First-principles data

Crystal; Symmetry; Theory; Result
monoclinic BiSb₃S₄Br₄; Pm; PET-OMat-S+D3(BJ) (machine-learned potential); cell volume (Z = 1) 315.9 Å³
trigonal chromium gallium oxide (CrGa₂O₄); P3̄m1; r2SCAN+rVV10; "cell volume 79.38 Å³; number of atoms in the cell 7"